## Tl2PbSiTe4 [I-42m]
r2SCAN+rVV10 results
min. optical phonon freq.: 11 cm-1
maximum phonon frequency ω_max at Γ (with NAC): 337 cm-1